DFT results

When CsF3 (R-3m) is calculated with r2SCAN+rVV10, the magnetic moment per formula unit is 0.00 μB. We ran r2SCAN meta-GGA on Au2CdIn2Bi (R3m) and found that its magnetic moment per formula unit is 0.00 μB. When K2TlBi2F10 (P4/mbm) is calculated with r2SCAN meta-GGA, the magnetic moment per formula unit is 0.00 μB. We ran r2SCAN meta-GGA on Sr2Ir (Fm-3m) and found that its magnetic moment per formula unit is 0.00 μB. When CsMn2SbBr2 (P222) is calculated with r2SCAN+rVV10, the magnetic moment per formula unit is 0.00 μB. When Ba3RuMn2O9 (R3m) is calculated with GGA-PBEsol (remark: other calculations of this phase find no net moment), the magnetic moment per formula unit is 2.00 μB. When CaInSi (P3m1) is calculated with r2SCAN meta-GGA, the magnetic moment per formula unit is 0.00 μB. We ran r2SCAN meta-GGA on V3Ni9Cu4 (P21/m) and found that its magnetic moment per formula unit is 0.00 μB. When SrTeF6 (P212121) is calculated with r2SCAN meta-GGA, the magnetic moment per formula unit is 0.00 μB. When Pr2BC2 (C2/m) is calculated with r2SCAN meta-GGA (remark: 4f moments left out), the magnetic moment per formula unit is 0.00 μB. We ran r2SCAN meta-GGA on LiAcMgN2 (P2/m) and found that its magnetic moment per formula unit is 0.00 μB. When RbIn2TiCl6 (R3) is calculated with AM05 (remark: another spin order may be lower), the magnetic moment per formula unit is 1.0 μB. We ran GGA-PBE on CsMgP (P63/mmc) and found that its magnetic moment per formula unit is 0.00 μB. We ran r2SCAN+rVV10 on CuTaWO7 (P1) and found that its magnetic moment per formula unit is 0.25 μB. When ScS2 (C2/m) is calculated with r2SCAN meta-GGA, the magnetic moment per formula unit is 0.00 μB. We ran optB86b-vdW on MoB2 (R-3m) and found that its magnetic moment per formula unit is 0.00 μB. We ran GGA-PBEsol on CrWMn2Rh12 (I4/mmm) (remark: another spin order may be lower) and found that its magnetic moment per formula unit is 6.75 μB. We ran HSE06+D3 on Zn4Ga7O4N7HF (Pm) and found that its magnetic moment per formula unit is 0.00 μB. When Ga3BN4 (Cm) is calculated with HSE06 hybrid DFT, the magnetic moment per formula unit is 0.00 μB. We ran r2SCAN meta-GGA on InRhO3 (R-3) and found that its magnetic moment per formula unit is 0.00 μB. When Ca3ScMoO6 (R-3c) is calculated with r2SCAN meta-GGA, the magnetic moment per formula unit is 0.00 μB. When GeIrO4 (P2/c) is calculated with r2SCAN meta-GGA, the magnetic moment per formula unit is 0.00 μB. When ScTeSe4 (C2/m) is calculated with vdW-DF3-opt2, the magnetic moment per formula unit is 0.00 μB. We ran r2SCAN meta-GGA on Tl2Cu2SnS4 (Ibam) and found that its magnetic moment per formula unit is 0.00 μB. We ran r2SCAN meta-GGA on Y5B2 (P-3m1) (remark: the magnetic order is undecided) and found that its magnetic moment per formula unit is 1.91 μB. When MoZn4In8Sn3Sb16 (P-4m2) is calculated with r2SCAN+rVV10, the magnetic moment per formula unit is 0.00 μB. We ran HSE06 hybrid DFT on alpha-LiAlO2 (R-3m) and found that its magnetic moment per formula unit is 0.00 μB. We ran r2SCAN meta-GGA on Mn2Al3Ge (C2) and found that its magnetic moment per formula unit is 0.00 μB. When TaVO4 (P42) is calculated with r2SCAN+U, the magnetic moment per formula unit is 0.00 μB. When Sm3Au3Bi4 (I-43d) is calculated with HSE06 hybrid DFT (remark: 4f moments left out), the magnetic moment per formula unit is 0.00 μB. We ran GGA-PBE on Rb4Li2Y3H11 (I4mm) and found that its magnetic moment per formula unit is 0.00 μB. We ran r2SCAN+rVV10 on BaCaAc2Te4 (R-3m) and found that its magnetic moment per formula unit is 0.00 μB.